Calculated properties

r2SCAN predicts that MgMn3Ni4Sb4 in P-43m has a shear elastic modulus of 55 GPa and a Young's modulus of 141 GPa.
vdW-DF3-opt1 gives Y2ScInN4 in P4/mmm a Voigt–Reuss–Hill shear modulus of 120.3 GPa, a Hill-averaged Young's modulus of 293.8 GPa, a C11 of 329.2 GPa, a C12 of 98.50 GPa, a C13 of 95.34 GPa and a C33 of 341.2 GPa.